CoAu3Sn6 [P21/c]
functional: DFT-r2SCAN
magnetic moment: 0.00 μB per formula unit

orthorhombic Ba₂FeNbO₆ [Amm2, #38]
functional: DFT-PBE
remark: another spin order may be lower
magnetic moment: 4.24 μB/formula unit

cubic perovskite BaNbO3 [Pm-3m]
functional: DFT-PBEsol
magnetic moment: 0.00 μB per formula unit

monoclinic FeGeS [P2₁/c, #14]
functional: DFT-r2SCAN
total spin moment per formula unit: 0.00 μB